Rb$_{4}$Pt$_{3}$S$_{5}$ (space group R3c)
functional: r²SCAN
formation energy from the elements: -0.96 eV/atom

Ba$_{2}$CaFeV$_{2}$F$_{14}$ (space group C2/c)
functional: r²SCAN+U
Fe local moment: 3.42 μB
V local moment: -1.51 μB